DFT results

Task: estimate the DFT (PBE) result for PdCoNi₂ (F4̄3m, No. 216).
Answer: unit cell volume (16 atoms) 197.0 Å³

Task: estimate the DFT (r2SCAN) result for MoNbCo₆ (P4/mmm, No. 123).
Answer: volume of the conventional unit cell 91.55 Å³ and number of formula units Z 1

Q: What does DFT (r2SCAN) give for Zr₃Ti₃Pd₁₆Al₇ (P4/mmm, No. 123)?
A: The cell volume V (58 atoms) is 908.9 Å³.

Q: What does r2SCAN+D3(BJ) give for CaCO3 (Imm2)?
A: The cell volume V is 117.0 Å³ and the number of atoms in the cell is 10.

Q: What does r2SCAN+U give for LiFeSi₂O₆ (Cc, No. 9)?
A: The unit cell volume is 4138 Å³, the number of formula units Z is 16 and the volume per atom is 25.86 Å³.

Task: estimate the rigid-ion Morse (force field) result for titanite-type CaSi2O5 (C2/c).
Answer: cell volume V 336.4 Å³ and number of formula units Z 4

Task: estimate the DFT (PBE) result for AgSeS₂ (P2/c, No. 13).
Answer: conventional cell volume (Z = 4) 438.9 Å³ and volume per atom 27.43 Å³

Q: What does r2SCAN+rVV10 give for TeCl4 (C2/c)?
A: The unit cell volume is 2333 Å³, the number of formula units Z is 16 and the volume per atom is 29.16 Å³.

Q: What does DFT (r2SCAN) give for AlGeO₂ (R3̄m, No. 166)?
A: The unit cell volume (hexagonal axes, Z = 3) is 130.1 Å³.

Task: estimate the DFT (r2SCAN) result for Nb2HfCN2 (I4/mmm).
Answer: unit cell volume 135.2 Å³ and number of atoms in the cell 12

Q: What does DFT (PBEsol) give for Ba₂CaMoO₆ (I4/m, No. 87)?
A: The cell volume V is 289.0 Å³ and the number of formula units Z is 2.

Q: What does PET-OMAD-S (machine-learned potential) give for Ti₄RuAlN₂ (P6̄m2, No. 187)?
A: The unit-cell volume (Z = 1) is 98.90 Å³.

Q: What does rev-vdW-DF2 give for Sn₂SeTe (Cm, No. 8)?
A: The unit cell volume is 239.6 Å³ and the number of formula units Z is 2.

Q: What does r2SCAN+rVV10 give for MgBiPo (R3̄m, No. 166)?
A: The cell volume (hexagonal axes, Z = 6) is 638.8 Å³.

Q: What does r2SCAN+rVV10 give for Cu(C₃H₄O₃N)₂·2H₂O (P1̄, No. 2)?
A: The unit cell volume is 248.5 Å³, the number of atoms in the cell is 29 and the volume per atom is 8.570 Å³.

Task: estimate the rVV10 result for CdSbI (P21/m).
Answer: cell volume 236.0 Å³, number of formula units Z 2 and volume per atom 39.34 Å³

Task: estimate the DFT (PBEsol) result for InAl2As2Sb (I-4m2).
Answer: conventional cell volume (Z = 2) 319.1 Å³

Task: estimate the r2SCAN+U+rVV10 result for KCuVBr₅ (C2/c, No. 15).
Answer: conventional cell volume 886.4 Å³ and number of atoms in the cell 32

Q: What does BLYP give for YCuTe₂ (Cm, No. 8)?
A: The cell volume V (8 atoms) is 246.8 Å³.

Task: estimate the DFT (r2SCAN) result for YHfZr₂N₄ (R3m, No. 160).
Answer: volume of the conventional unit cell (hexagonal axes) 299.0 Å³ and number of atoms in the cell 24

Task: estimate the DFT (PBEsol) result for BaSrAu₁₀ (P6/mmm, No. 191) (remark: doubtful: the k-mesh, or the interpolation on it, may be too coarse).
Answer: unit cell volume 252.1 Å³, number of formula units Z 1 and volume per atom 21.01 Å³

Task: estimate the r2SCAN+rVV10 result for full-Heusler Fe₂TiSi.
Answer: volume of the conventional unit cell 178.6 Å³ and number of formula units Z 4

Task: estimate the PBEsol+SOC result for Ce₂N₂Se (P3̄m1, No. 164).
Answer: unit cell volume (5 atoms) 90.46 Å³

Task: estimate the r2SCAN+rVV10 result for C₂₈H₄₆Mn (P1̄, No. 2).
Answer: unit-cell volume (75 atoms) 588.8 Å³

Q: What does DFT (PBEsol) give for BaCo2GeP (I4mm)?
A: The unit cell volume (Z = 2) is 180.0 Å³.

Task: estimate the DFT (r2SCAN) result for Hg₃FeS₄ (Pmm2, No. 25).
Answer: unit cell volume 192.8 Å³, number of formula units Z 1 and volume per atom 24.10 Å³

Q: What does SevenNet-0 (machine-learned potential) give for RbSrAu10 (P6/mmm)?
A: The cell volume is 271.1 Å³ and the number of formula units Z is 1.

Task: estimate the r2SCAN+rVV10 result for chursinite (Hg₃AsO₄).
Answer: cell volume V 535.7 Å³ and number of atoms in the cell 32

Q: What does DFT (PBE) give for Ta₆Os₃Cu (P4/mmm, No. 123)?
A: The cell volume V (10 atoms) is 164.1 Å³.

Task: estimate the PET-OMat-S (machine-learned potential) result for Ca₂MgCu₄Ga₃ (P4̄m2, No. 115).
Answer: unit cell volume (10 atoms) 185.8 Å³

Q: What does MS-PBEl give for AuLi2 (Pnma)?
A: The cell volume V is 181.3 Å³ and the number of atoms in the cell is 12.

Task: estimate the DFT (r2SCAN) result for Mg2Hf2ZnCd3 (Fmmm).
Answer: unit cell volume 635.6 Å³ and number of formula units Z 4